Calculated properties

DFT (PBEsol) gives PbPd5 in #12 a volume of the unit cell (12 atoms) of 188.9 Å³ and a volume per atom of 15.74 Å³.

r2SCAN meta-GGA gives RaSrBiCmO6 in #2 a volume of the unit cell of 326.4 Å³, a number of atoms in the cell of 20 and a volume per atom of 16.32 Å³.